DFT results

- Hg2ZnS3 [Cmc21], S on Zn's site, in the growth that favours it most: r²SCAN with HSE06 band edges (remark: further charges may be stable) defect formation energy with EF halfway between the VBM and CBM 1.67 eV